Within r²SCAN+rVV10, BaAc2MnS5 in I4/mcm is found to have a d_NN(Mn–S) of 2.34 Å, a d_NN(Ac–S) of 2.90 Å and a d_NN(Ba–S) of 3.46 Å.

Al2GaP2Sb in I-4m2, no. 119 was studied in r²SCAN, where its minimum optical phonon frequency ω_min at the Γ point (imaginary modes negative) equals 87.68 1/cm, its directionally averaged lattice thermal conductivity κ_L at 300 K equals 30.33 W m⁻¹ K⁻¹, its κ_L perpendicular to c at 300 K equals 35.17 W m⁻¹ K⁻¹ and its average lattice thermal conductivity of the isotopically pure crystal at 300 K equals 31.32 W m⁻¹ K⁻¹.